First-principles data

crystal & space group & case & theory & remark & result \\
\hline
Sc3IrO7 & C2221 & - & r²SCAN shifted to the HSE06 gap & - & refractive index n (λ → ∞) 2.47; high-frequency relative permittivity 6.09; refractive index at 589 nm 2.67; birefringence in the long-wavelength limit 0.078; birefringence value (Δn) at λ = 589 nm 0.281; absorption threshold for vertical transitions at α = 1 μm⁻¹ 1.71 eV \\
Pb$_{2}$Au$_{2}$Rb & #12 & - & r²SCAN & - & density of states at the Fermi energy including spin-orbit interaction 0.32 per eV per atom \\
ZnPt$_{6}$Mo & #123 & - & r²SCAN & - & absorptive part of the interband relative permittivity at 3 eV 20; absorptive part of the interband relative permittivity at 5 eV 6.6 \\
LaSeF & #194 & +1% biaxial strain parallel to (0001) & PBEsol & - & ε$_{s}$ 19.6 \\
Pb$_{2}$SeTe & #166 & -3% biaxial strain parallel to (0001) & PBEsol & without LO-TO splitting & maximum zone-center phonon frequency (no LO-TO splitting) 146 cm-1 \\
Ta$_{3}$TiSi$_{2}$ & #42 & +1% biaxial strain parallel to (001) & r²SCAN & - & frequency of the lowest Γ-point optical mode (negative values denote imaginary frequencies) 111.6 cm-1 \\
3R-NbS2 & R3m & +2.25% shear strain between [11-20] and [1-100] & r²SCAN+D3(BJ) & - & frequency of the lowest Γ-point optical mode (negative values denote imaginary frequencies) 217.9 cm-1 \\
Sn2Sb2Te5 & P-3m1 & - & r²SCAN+rVV10 & - & phonon free energy F$_{ph}$(50 K) 14 meV per atom; phonon free energy F$_{ph}$(100 K) 5 meV per atom; phonon free energy F$_{ph}$(200 K) -28 meV per atom; phonon free energy F$_{ph}$(298 K) -73 meV per atom; phonon free energy F$_{ph}$(600 K) -256 meV per atom; phonon free energy F$_{ph}$(1000 K) -560 meV per atom \\
hexagonal Laves phase V$_{2}$Zr & - & - & r²SCAN & - & lightness in the CIE L*a*b* color space 83; color coordinate a* 1; CIELAB b* (+ yellow, − blue) 3; chroma C* 3 \\
U$_{2}$N$_{2}$S & #164 & - & HSE06 & - & calculated minimum vertical gap between the valence and conduction bands 1.11 eV \\
CdAs2 & I4122 & -0.8% uniaxial strain along [001] & PBEsol & - & frequency of the lowest Γ-point optical mode (negative values denote imaginary frequencies) 47.09 cm-1 \\
CdHg$_{2}$Te$_{2}$Se & #36 & - & r²SCANh & - & calculated minimum vertical gap between the valence and conduction bands 0.50 eV; ρ 7.12 g/cc; energy relative to competing phases 36 meV per atom \\
Sr2La2MgRu3O12 & P1 & - & r²SCAN & - & elastic constant C$_{45}$ 1.4 GPa; elastic constant C$_{46}$ 1.3 GPa; elastic constant C$_{56}$ 0.5 GPa \\
NiTiAs & #62 & - & r²SCAN & - & calculated bandgap energy 0.00 eV \\
C$_{14}$H$_{18}$N$_{2}$S$_{6}$ & #2 & - & r²SCAN+rVV10 shifted to the HSE06 gap & - & RI at 589 nm (vibration direction 13° from b) 1.74; 589 nm refractive index along an indicatrix axis inclined at 27° to a 2.07; n(589 nm) at 18° from c 5.35 \\
MoO$_{3}$ & #33 & hole transport & r²SCAN with spin–orbit coupling & - & thermopower at 600 K for a doping level of 1e+18 cm⁻³ 850 μV K⁻¹; thermopower at 600 K for a doping level of 1e+19 cm⁻³ 652 μV K⁻¹; thermopower at 600 K for a doping level of 1e+20 cm⁻³ 453 μV K⁻¹; thermopower at 600 K for a doping level of 1e+21 cm⁻³ 254 μV K⁻¹ \\
C4H10N10O8P2Zn3 & C2/c & - & r²SCAN+rVV10 & - & ΔE(VB1–VB2) 0.00 eV \\
AlYSr & #63 & - & r²SCAN & - & unscreened intraband plasma energy 2.69 eV; smallest eigenvalue of the unscreened plasma frequency tensor 1.23 eV; lowest plasmon frequency 10.60 eV; −Re(ε)/Im(ε) at a wavelength of 633 nm 0.13; opaque-surface solar absorptance α$_{sol}$ 48 %; visible light transmittance of a 10 nm film 36 % \\
HgCu$_{2}$SiSe$_{3}$S & #8 & - & r²SCAN & - & ΔE(VB1–VB2) 0.01 eV \\
InGaN2 & I-42d & - & r²SCAN & - & specific heat capacity at room temperature 0.352 kJ/(kg K) \\
Sn$_{7}$Ti$_{3}$O$_{20}$ & #65 & Sn vacancy defect, Wyckoff position 4l (0, 0.5, 0.1) & HSE06 & - & (+1/0) defect level above the top of the valence band 1.35 eV; (+1/0) defect level below the bottom of the conduction band 2.36 eV; (0/-1) defect level above the top of the valence band 1.43 eV; (0/-1) defect level below the bottom of the conduction band 2.28 eV \\
Al$_{25}$Hf$_{12.5}$O$_{62.5}$ glass & - & Fe-for-Al substitution, ⟨…⟩ over sites & r²SCAN & the same calculation in HSE06 failed its lab check; a learned potential made the glass & (+1/0) defect level above the top of the valence band 0.72 eV; (0/-1) defect level above the top of the valence band 3.00 eV; (-1/-2) defect level above the top of the valence band 4.25 eV \\
R$\bar{3}$c LaAlO$_{3}$(01$\bar{1}$2)/I$\bar{4}$2m Cu$_{2}$ZnGeSe$_{4}$(001) interface & - & - & r²SCAN+rVV10 & - & minimum interfacial distance 1.88 Å \\
Al$_{4}$Gd$_{4}$O$_{11}$ & #6 & - & r²SCAN and PBEsol & - & highest thickness-shear piezoelectric coupling K² 0.6 %; maximum e$_{31}$,f of a clamped film 0.56 C m⁻²; maximum harvesting FOM (e$_{31}$,f)²/(ε_0ε_r) 1.4 GPa \\